Simulation summary

With r2SCAN+rVV10, we obtain for the rubidium lanthanum dysprosium sulfide Rb2LaDyS4 (space group P2/m, monoclinic) (remark: 4f levels left out) an energy above hull of 12 meV/atom and a density of 4.36 g/cm³.

With r2SCAN+rVV10, we obtain for HgGaAlTe2Se2 (space group C2) an energy above hull of 43 meV/atom, a cohesive energy of 3.10 eV/atom, a density of 5.85 g/cm³ and a formation energy with spin-orbit coupling of -0.542 eV/atom.

With r²SCAN, we obtain for TlTaP2O8 (space group P-3m1, trigonal) an energy above hull of 8 meV/atom, a cohesive energy of 5.76 eV/atom, a density of 4.94 g/cm³ and a formation energy with spin-orbit coupling of -2.448 eV/atom.

With r2SCAN+rVV10, we obtain for the potassium sodium indium chloride K2NaInCl6 (space group P2_1/c, monoclinic) an energy above hull of 0.0 meV/atom, a cohesive energy of 3.33 eV/atom and a density of 2.71 g/cm³.

With r²SCAN, we obtain for MnSrOS (space group Pnma, orthorhombic) an energy above hull of 4 meV/atom, a cohesive energy of 4.89 eV/atom and a density of 3.93 g/cm³.

Experimentally, NaBO2 (R-3c) has a density of 2464 kg/m³ (298 K). With r²SCAN, we obtain for NaBO2 (space group R-3c, rhombohedral) an energy above hull of 0.0 meV/atom, a cohesive energy of 5.67 eV/atom and a density of 2.54 g/cm³.

Calculations on the cesium rubidium tin antimonide CsRbSn2Sb2 (space group P3m1, trigonal) with r2SCAN+rVV10 yield an energy above hull of 0.0 meV/atom, a cohesive energy of 2.80 eV/atom, a density of 4.91 g/cm³ and a formation energy with spin-orbit coupling of -0.441 eV/atom.

Calculations on Na3LuBr6 (space group P-31c) with r2SCAN+rVV10 yield an energy above hull of 7 meV/atom, a cohesive energy of 3.59 eV/atom and a density of 4.02 g/cm³.

With r2SCAN+rVV10, we obtain for PtLiH2F8 (space group P-1, triclinic) an energy above hull of 27 meV/atom, a cohesive energy of 3.43 eV/atom, a density of 4.54 g/cm³ and a formation energy with spin-orbit coupling of -1.820 eV/atom.

Calculations on Cd2P3I (space group C2/c, monoclinic) with r²SCAN yield an energy above hull of 4 meV/atom, a cohesive energy of 2.59 eV/atom, a density of 5.07 g/cm³ and a formation energy with spin-orbit coupling of -0.326 eV/atom.

With r²SCAN, we obtain for PdRb2Cl2F4 (space group I4/mmm, tetragonal) an energy above hull of 26 meV/atom, a cohesive energy of 3.31 eV/atom and a density of 3.87 g/cm³.

With r²SCAN, we obtain for MgZnZrO4 (space group Imma) an energy above hull of 77 meV/atom, a cohesive energy of 5.73 eV/atom and a density of 4.95 g/cm³.

With r²SCAN, we obtain for the rubidium barium tantalum oxide RbBa2TaO5 (space group Immm, orthorhombic) an energy above hull of 4 meV/atom, a cohesive energy of 5.91 eV/atom, a density of 6.44 g/cm³ and a formation energy with spin-orbit coupling of -2.915 eV/atom.

With r2SCAN+rVV10, we obtain for the francium cobalt chromium sulfide Fr2CoCrS4 (space group Fddd, orthorhombic) an energy above hull of 0.0 meV/atom, a density of 4.82 g/cm³ and a formation energy with spin-orbit coupling of -1.033 eV/atom.

With r2SCAN+U, we obtain for KCoSe2O8 (space group C2/m, monoclinic) an energy above hull of 11 meV/atom and a density of 3.62 g/cm³.

Calculations on the barium actinium neptunium nitride BaAc2NpN5 (space group Immm, orthorhombic) with r²SCAN yield an energy above hull of 69 meV/atom, a cohesive energy of 5.39 eV/atom, a density of 8.94 g/cm³ and a formation energy with spin-orbit coupling of -1.278 eV/atom.

With r2SCAN+rVV10, we obtain for C7H6BrN3O (space group P-1, triclinic) an energy above hull of 230 meV/atom, a cohesive energy of 4.98 eV/atom and a density of 2.02 g/cm³.

Calculations on HgCrMoF6 (space group P-31c) with r2SCAN+U yield an energy above hull of 147 meV/atom, a density of 3.91 g/cm³ and a formation energy with spin-orbit coupling of -2.443 eV/atom.

With r2SCAN+rVV10, we obtain for the niobium bromide NbBr3 (space group P-1, triclinic) an energy above hull of 53 meV/atom, a cohesive energy of 3.85 eV/atom and a density of 5.07 g/cm³.

Calculations on the potassium bismuth tin sulfide KBiSnS3 (space group P2_1/m, monoclinic) with r2SCAN+rVV10 yield an energy above hull of 43 meV/atom, a cohesive energy of 3.46 eV/atom, a density of 4.58 g/cm³ and a formation energy with spin-orbit coupling of -0.704 eV/atom.

With r²SCAN, we obtain for the silver mercury fluoride AgHg4F10 (space group C2/m, monoclinic) an energy above hull of 17 meV/atom, a cohesive energy of 2.44 eV/atom, a density of 8.65 g/cm³ and a formation energy with spin-orbit coupling of -1.524 eV/atom.

Calculations on C16H15FN4O (space group P-1, triclinic) with r2SCAN+rVV10 yield an energy above hull of 205 meV/atom, a cohesive energy of 5.06 eV/atom and a density of 1.52 g/cm³.

Calculations on the cesium yttrium cadmium bromide CsYCdBr6 (space group P312, trigonal) with r2SCAN+rVV10 yield an energy above hull of 46 meV/atom, a cohesive energy of 3.45 eV/atom and a density of 3.80 g/cm³.

Calculations on NaTlMgBr4 (space group P21/m) with r2SCAN+rVV10 yield an energy above hull of 76 meV/atom, a cohesive energy of 3.06 eV/atom, a density of 4.37 g/cm³ and a formation energy with spin-orbit coupling of -1.426 eV/atom.

Calculations on the strontium lanthanum osmium oxide Sr2LaOsO6 (space group P2_1/c, monoclinic) with r²SCAN yield an energy above hull of 6 meV/atom, a cohesive energy of 5.92 eV/atom, a density of 6.74 g/cm³ and a formation energy with spin-orbit coupling of -2.657 eV/atom.

Calculations on YBO2Te (space group Cmc2_1, orthorhombic) with r²SCAN yield an energy above hull of 0.0 meV/atom, a cohesive energy of 6.20 eV/atom, a density of 4.05 g/cm³ and a formation energy with spin-orbit coupling of -2.546 eV/atom.

Calculations on the cesium potassium copper phosphide CsK3Cu2P2 (space group Pm, monoclinic) with r2SCAN+rVV10 yield an energy above hull of 17 meV/atom, a cohesive energy of 2.78 eV/atom and a density of 3.35 g/cm³.

With r²SCAN, we obtain for the barium fluoride BaF3 (space group P2_1/m, monoclinic) an energy above hull of 6 meV/atom, a cohesive energy of 4.31 eV/atom and a density of 5.23 g/cm³.

With r²SCAN, we obtain for the sodium yttrium oxide NaYO2 (space group C2/c, monoclinic) an energy above hull of 0.0 meV/atom, a cohesive energy of 5.77 eV/atom and a density of 4.40 g/cm³.

With r²SCAN, we obtain for the potassium lithium protactinium oxide KLi3Pa4O12 (space group Im-3, cubic) an energy above hull of 74 meV/atom, a cohesive energy of 6.59 eV/atom, a density of 7.08 g/cm³ and a formation energy with spin-orbit coupling of -3.351 eV/atom.

With r2SCAN+rVV10, we obtain for Si6O7Cl10 (space group P2_1/m, monoclinic) an energy above hull of 17 meV/atom, a cohesive energy of 4.89 eV/atom and a density of 2.18 g/cm³.

With r²SCAN, we obtain for CsRbTiO3 (space group C2/c) an energy above hull of 43 meV/atom, a cohesive energy of 5.02 eV/atom and a density of 4.50 g/cm³.